DFT results

Q: What does r2SCAN+D3(BJ) give for C6H8Cl6Cu2N4 (P-1) (remark: not the ground state)?
A: The magnetic moment per formula unit is 2.00 μB.